{"compound": "SnGe3S4", "space_group": "Pm", "method": "r²SCAN + SOC", "remark": "The undoped crystal's own electrons and holes change the coefficient by 10 μV/K or more up to 10¹⁸ per cm³ at 900 K, and the second set's often at heavier doping and lower temperature too. Those values hang on the gap, and on giving electrons and holes the same relaxation time. r2SCAN usually makes a gap too narrow. HSE06 gives these bands a gap of 1.45 eV", "thermoelectric power of the undoped crystal along its lowest-resistivity direction at 600 K [uV/K]": -418, "thermoelectric power of the undoped crystal along its lowest-resistivity direction at 900 K [uV/K]": -362, "Seebeck coefficient α without doping (second most conductive axis, T = 600 K) [uV/K]": -642, "Seebeck coefficient α without doping (second most conductive axis, T = 900 K) [uV/K]": -480, "600 K undoped thermopower along the axis of third-highest σ [uV/K]": 285, "900 K undoped thermopower along the axis of third-highest σ [uV/K]": 161}